Computed values

Compound & Symmetry & Functional & Electron DOS effective mass [mₑ] & Effective DOS N$_c$ (T = 300 K) [cm⁻³] & Energy offset of the second conduction band from the first [eV] & Hole mass [mₑ] & Density of states effective mass of holes [mₑ] & Effective density of states in the valence band at 300 K [cm⁻³] \\
\hline
Li$_2$YCl$_5$ & Cmcm & r2SCAN+rVV10 & 4.5 & 2.4e+20 & 0.00 & 1.7 & 2.4 & 9.6e+19 \\